DFT results

At the r²SCAN level, monoclinic CuY<sub>6</sub>Se<sub>3</sub>S<sub>2</sub> (C2/m, no. 12) shows an Y 4d partial density of states at the Fermi level per eV per Y atom of 0.52, a Cu 3d partial density of states at the Fermi level per eV per Cu atom of 0.072, a Se 4p partial density of states at the Fermi level per eV per Se atom of 0.085 and a S 3p partial density of states at the Fermi level per eV per S atom of 0.048.
According to r²SCAN, Li3GdSb2 (P-3m1) (at 600 K) has a median mean free path of heat-carrying phonons of 22 nm, a median group velocity v<sub>g</sub> of the heat carriers of 2.1 km s⁻¹ and a τ<sub>median</sub> of heat-conducting phonons of 10 ps.